## SbAsS3 (P2_1/c, no. 14)
HSE06 hybrid DFT results
calculated least direct gap: 2.48 eV

## K2Cd2(SO4)3 (P2_12_12_1, no. 19)
r2SCAN meta-GGA results
calculated least direct gap: 4.68 eV

## Ba3Ga2Sb4 (C2/c, no. 15)
r²SCAN+rVV10 results
calculated least direct gap: 0.67 eV
calculated band gap with spin-orbit coupling: 0.45 eV

## Fr2MnSe2 (Ibam, no. 72)
HSE06 hybrid DFT results
calculated least direct gap: 2.85 eV
calculated band gap with spin-orbit coupling: 2.62 eV

## Li5AgCl6 (C2/m, no. 12)
HSE06 hybrid DFT results
calculated least direct gap: 5.50 eV
calculated band gap with spin-orbit coupling: 5.22 eV

## Mn3Sb5O9I3 (P-1, no. 2)
HSE06 hybrid DFT results
calculated least direct gap: 3.27 eV
calculated band gap with spin-orbit coupling: 3.13 eV

## Ag2MgSiS4 (I-42m, no. 121)
HSE06 hybrid DFT results
calculated least direct gap: 2.72 eV

## K2NiP2 (Cmcm, no. 63)
HSE06 hybrid DFT results
calculated least direct gap: 1.93 eV
density: 2.67 g/cm³
energy above competing phases: -94 meV/atom